Calculated properties

r2SCAN meta-GGA run on HfReB₂ (Amm2) finished: unit cell volume = 88.72 Å³, number of atoms in the cell = 8
BEEF-vdW run on HfTiCN (Pmn2₁) finished: unit cell volume (Z = 2) = 93.32 Å³
r2SCAN+rVV10 run on Tl₄PbBr₆ (R3̄c) finished: unit cell volume (hexagonal axes, Z = 6) = 2260 Å³, volume per atom = 34.25 Å³
r2SCAN meta-GGA run on CrNiO₃ (R3̄) finished: unit cell volume (hexagonal axes, Z = 6) = 281.5 Å³, volume per atom = 9.383 Å³
r2SCAN meta-GGA run on GeAs2-type SiP₂ finished: unit cell volume = 528.0 Å³, number of formula units Z = 8
r2SCAN+rVV10 run on Sr₃Ge₂N₂ (P2₁/m) finished: unit cell volume (Z = 2) = 308.6 Å³
EAM (force field) run on Fe7Pt (I4/mmm) finished: unit cell volume = 185.0 Å³, number of atoms in the cell = 16
r2SCAN meta-GGA run on Ta₃TiV₆Cu₂ (R3m) finished: unit cell volume (hexagonal axes) = 521.5 Å³, number of atoms in the cell = 36, volume per atom = 14.49 Å³
PET-OMat-S (machine-learned potential) run on orthorhombic RuB₂ finished: unit cell volume (6 atoms) = 54.02 Å³, volume per atom = 9.003 Å³
HSE06 hybrid DFT run on Rb₆As₂TeSe₃S₄ (P2₁/m) finished: unit cell volume = 1170 Å³, number of formula units Z = 2
r2SCAN meta-GGA run on Y3PdAl3 (C2/m) finished: unit cell volume (Z = 4) = 648.2 Å³
r2SCAN meta-GGA run on SrCa8Mg4 (I4/mmm) finished: unit cell volume = 973.2 Å³, number of formula units Z = 2
rev-vdW-DF2 run on rock-salt GeSe finished: unit cell volume = 183.5 Å³, number of formula units Z = 4
r2SCAN meta-GGA run on BaSr₂Lu₄O₉ (R32) finished: unit cell volume (hexagonal axes, Z = 3) = 754.0 Å³
HSE06 hybrid DFT run on NaCdBr₃ (R3̄) finished: unit cell volume (hexagonal axes) = 893.4 Å³, number of atoms in the cell = 30, volume per atom = 29.78 Å³
DFT (PBE) run on Cr₂MoO₉ (Cmmm) finished: unit cell volume = 328.6 Å³, number of formula units Z = 2